| crystal | symmetry | theory | unit-cell volume (hexagonal axes) [Å³] | number of formula units Z | volume per atom [Å³] |
|---|---|---|---|---|---|
| AlGaS3 | R32 | DFT-PBEsol | 525.7 | 6 | 17.52 |